DFT results

DFT-LDA gives the thallium rubidium gold oxide TlRbAu2O4 (space group Amm2) (remark: doubtful: it relaxed to a cell whose proportions differ from the given one's by over 8%) a unit cell volume of 290.1 Å³, a number of formula units Z of 2 and a volume per atom of 18.13 Å³. DFT (PBEsol) predicts that the La-Mn-Zn-Sn compound La2Mn3ZnSn4 (space group P-4m2) (remark: not the ground state) has a unit cell volume (Z = 1) of 223.3 Å³.